DFT results

CsGaH3 [P-1]; r²SCAN shifted to the HSE06 gap; photon energy hν at the 1 per micron onset of direct absorption: 4.23 eV; theoretical E$_{onset}$ − E$_g$: 0.11 eV; photon energy hν at the 10 per micron onset of direct absorption: 4.67 eV; α$_{dir}$(589 nm): 0.00 per μm; ideal solar cell efficiency for a 0.5 μm thick absorber with direct absorption only: 0.0 %
C$_{24}$H$_{34}$O$_{14}$ [P$\bar{1}$]; r²SCAN+rVV10 shifted to the HSE06 gap; photon energy hν at the 1 per micron onset of direct absorption: 5.04 eV; theoretical E$_{onset}$ − E$_g$: 0.03 eV; photon energy hν at the 10 per micron onset of direct absorption: 5.06 eV; α$_{dir}$(589 nm): 0.00 per μm; ideal solar cell efficiency for a 0.5 μm thick absorber with direct absorption only: 0.0 %